Formula  Symmetry  Case  Method  Result
Bi2Ge2Se5  P-3m1, #164  -  r2SCAN shifted to the HSE06 gap+SOC  calculated absorption onset relative to the band gap 0.16 eV; direct-transition absorption onset at α = 10 × 10⁴ cm⁻¹ 1.10 eV; direct optical absorption coefficient α at λ = 589 nm 59 per μm; η_max of an ideal 0.5 μm thick solar cell (direct transitions only) 9.9 %
RbLuAs2S7  C2, #5  -  r2SCAN+rVV10  Rb 4p orbital occupancy per atom 6.0; occupied Rb 4p band centre relative to the VBM -9.95 eV; Lu 5d orbital occupancy per atom 1.8; Lu 4f orbital occupancy per atom 14; occupied Lu 4f band centre relative to the VBM -3.50 eV; As 4s orbital occupancy per atom 1.4
La2Ni3ZnSn4  P-4m2, #115  -  r2SCAN  imaginary part of the interband dielectric function at 3 eV 12; imaginary part of the interband dielectric function at 5 eV 8.4
Mg27Cd8SnTe36  P-4m2  -  HSEsol  calculated fundamental gap including spin–orbit effects 1.49 eV; crystallographic density D_x 4.31 g/cm^3; formation energy with respect to competing phases 18 meV per atom
NbF4  P21/c, #14  on the lattice of VF4  r2SCAN+rVV10  avg. NN distance r_NN 1.925 Å; mean Nb-site bond distance (CN = 6) 1.964 Å
tetragonal LaNbO4  -  O-site vacancy (V(O))  r2SCAN with HSE06 band edges  (2-/-) level relative to the valence band maximum 5.48 eV
Sn3AsSe6  P21/m  -  r2SCAN+rVV10  G 14.7 GPa; Young's modulus 38.1 GPa; Poisson's coefficient ν 0.29; crystallographic density D_x 5.79 g/cm^3; bulk modulus 27.8 GPa; universal elastic anisotropy index 2.3
SrNiRhAl5  Imm2, #44  -  r2SCAN  imaginary part of the interband dielectric function at 3 eV 10; imaginary part of the interband dielectric function at 5 eV 6.5
Si2(CN2)N2  Aea2  interstitial Fe  r2SCAN with HSE06 band edges  (+/2+) level relative to the valence band maximum 1.89 eV; (+/2+) level's depth below the conduction band minimum 3.89 eV; (0/+) level relative to the valence band maximum 3.09 eV; (0/+) level's depth below the conduction band minimum 2.68 eV; (-/0) level relative to the valence band maximum 3.54 eV; (-/0) level's depth below the conduction band minimum 2.23 eV
Rb3ScPu2Te6  C2/m, #12  -  r2SCAN+rVV10  occupied Pu 5f band centre relative to the VBM -0.79 eV; Te 5s orbital occupancy per atom 1.7; occupied Te 5s band centre relative to the VBM -10.36 eV; Te 5p orbital occupancy per atom 4.7; occupied Te 5p band centre relative to the VBM -2.00 eV
VP3  Imm2, #44  -  r2SCAN  E_form -0.39 eV per atom
wurtzite ZnO  -  pair made of O-site N and the Zn self-interstitial (N(O)–Zn(i))  r2SCAN  (+/2+) level relative to the valence band maximum -0.41 eV
HgV2(P2O7)2  P-1, #2  -  r2SCAN+U  energy above the hull (EAH) 0.0 meV per atom; crystallographic density D_x 4.14 g/cm^3; E_form (SOC) -2.358 eV per atom
AgIn12Bi3  P4/mmm, #123  -  r2SCAN  intensity reflection coefficient at 450 nm 80 %; intensity reflection coefficient at 550 nm 81 %; intensity reflection coefficient at 633 nm 83 %; intensity reflection coefficient at 650 nm 83 %
Ti3Ru  Immm, #71  -  r2SCAN  crystallographic density D_x 6.48 g/cm^3; formation energy with respect to competing phases 4 meV per atom; E_coh 5.52 eV per atom; electronic density of states at the Fermi level N(E_F) 1.02 per eV per atom
NdSmBr5  P21/m, #11  -  r2SCAN+rVV10 shifted to the HSE06 gap  refractive index at 589 nm nearly parallel to a* 1.92; refractive index n_b at 589 nm 2.33; refractive index at 589 nm at 6° to the c axis 2.21